First-principles data

[r2SCAN meta-GGA] Ag6CrF12 (R-3, No. 148): cell volume (hexagonal axes) = 816.8 Å³, number of atoms in the cell = 57, volume per atom = 14.33 Å³
[rigid-ion Morse (force field)] ZrSn3O8 (P2, No. 3): cell volume (Z = 1) = 144.6 Å³, volume per atom = 12.05 Å³
[GGA-PBEsol] Ru4NiAl5 (P4/mmm, No. 123): cell volume = 129.2 Å³, number of atoms in the cell = 10
[r2SCAN+D3(BJ)] C2Cl4N3As (Cmcm, No. 63): cell volume = 800.1 Å³, number of formula units Z = 4, volume per atom = 20.00 Å³
[r2SCAN+D3(BJ)] K2SO3 (P-3m1): cell volume (12 atoms) = 208.1 Å³
[SevenNet-0 (machine-learned potential)] Cd2Zn3O5 (R3m, No. 160): cell volume (hexagonal axes, 30 atoms) = 424.5 Å³
[r2SCAN meta-GGA] Li2NpHfO6 (P21/c): cell volume = 234.6 Å³, number of atoms in the cell = 20
[TPSS] PdSn (R-3m): cell volume (hexagonal axes, 6 atoms) = 112.8 Å³, volume per atom = 18.81 Å³
[HSE06 hybrid DFT] Ca2Ag3SbO6 (C2/m, No. 12): cell volume (24 atoms) = 373.9 Å³, volume per atom = 15.58 Å³
[GGA-PBEsol] rutile-type RuO2: cell volume = 61.67 Å³, number of atoms in the cell = 6
[r2SCAN meta-GGA] Y3Mg2AgAu2In (Amm2, No. 38): cell volume = 410.9 Å³, number of formula units Z = 2
[PET-OMat-S (machine-learned potential)] HfIrCoZn (F-43m, No. 216): cell volume (Z = 4) = 236.3 Å³
[GGA-PBEsol] KPb2PCl2 (P-6m2, No. 187): cell volume = 168.9 Å³, number of atoms in the cell = 6
[r2SCAN meta-GGA] La3Cr2N6 (I4/mmm): cell volume = 296.6 Å³, number of formula units Z = 2
[MS1] RbFeF6 (R-3): cell volume (hexagonal axes, 24 atoms) = 380.7 Å³
[PET-OMat-S (machine-learned potential)] rutile VO2 (P42/mnm) (remark: doubtful: it relaxed to a cell whose proportions differ from the given one's by over 8%): cell volume (Z = 2) = 61.81 Å³, volume per atom = 10.30 Å³
[GFN1-xTB (tight binding)] wurtzite AlP: cell volume = 86.01 Å³, number of atoms in the cell = 4
[r2SCAN meta-GGA] ZrTiO4 (P2/c, No. 13): cell volume = 154.3 Å³, number of atoms in the cell = 12
[r2SCAN meta-GGA] TaMoRu4Rh2 (P4/mmm): cell volume (8 atoms) = 113.9 Å³
[HSEsol] BaMg2As2 (I4/mmm): cell volume (Z = 2) = 250.8 Å³
[PET-OMat-S (machine-learned potential)] Cs2CaH4 (I4/mmm, No. 139): cell volume (Z = 2) = 332.4 Å³
[HSE12s] ZrAuIn (P63mc, No. 186): cell volume (6 atoms) = 125.5 Å³
[PBEsol+U] CaPbTi2O6 (Amm2, No. 38) (remark: doubtful: it relaxed to a cell whose proportions differ from the given one's by over 8%): cell volume (Z = 2) = 245.4 Å³
[HSE06 hybrid DFT] Re8Ge (I4/mmm, No. 139): cell volume (Z = 2) = 265.2 Å³
[r2SCAN+rVV10] Ba3AlSb3 (Cmce): cell volume = 2156 Å³, number of atoms in the cell = 56
[r2SCAN+D4] Pt5Te6 (P-31c, No. 163): cell volume (22 atoms) = 508.4 Å³
[LAK] cubic ReO3: cell volume (Z = 1) = 54.19 Å³
[r2SCAN meta-GGA] BiGa2SbO8 (Cmmm, No. 65): cell volume (Z = 2) = 269.5 Å³, volume per atom = 11.23 Å³
[rev-vdW-DF2] epsilon-InSe (P-6m2): cell volume (Z = 4) = 238.6 Å³
[r2SCAN+D4] Nb2PtSe6 (C2/m): cell volume = 404.5 Å³, number of formula units Z = 2
[HSE06 hybrid DFT] D019 Ti3Ga: cell volume = 129.0 Å³, number of formula units Z = 2
[GGA-PBEsol] SrIrSi (P4/nmm): cell volume (Z = 2) = 138.8 Å³